First-principles data

r2SCAN+rVV10 run on MoTe (molybdenum telluride) [No. 12] finished: magnetic moment per formula unit = 0.00 μB
PW91 run on Hf₃Mo₂CrN₆ (hafnium molybdenum chromium nitride) [No. 156] (remark: not the ground state) finished: magnetic moment per formula unit = 2.18 μB
r2SCAN run on intermetallic HfMn₆GaSn₅ [No. 187] finished: magnetic moment per formula unit = 0.00 μB
r2SCAN run on PNH₃Cl₃ [No. 8] finished: magnetic moment per formula unit = 0.00 μB
LDA run on intermetallic Ti₃Nb₃Pb₂ [No. 155] finished: magnetic moment per formula unit = 0.00 μB
LAK run on L12 Fe3Pt [Pm-3m] finished: magnetic moment per formula unit = 9.55 μB
r2SCAN run on intermetallic ScMo₂ [No. 227] finished: magnetic moment per formula unit = 0.00 μB
LDA run on intermetallic Co₄Pt₅Zn [No. 123] (remark: another spin order may be lower) finished: magnetic moment per formula unit = 8.50 μB
r2SCAN run on ZrNbFe2 [P4/mmm] (remark: doubtful; another spin order may be lower) finished: magnetic moment per formula unit = 1.49 μB
vdW-DF-cx run on Zr₂C (zirconium carbide) [No. 166] finished: magnetic moment per formula unit = 0.00 μB
r2SCANh run on Ag₃PS₄ [No. 146] finished: magnetic moment per formula unit = 0.00 μB
r2SCAN run on Zr₄GaSb (zirconium gallium antimonide) [No. 187] finished: magnetic moment per formula unit = 0.00 μB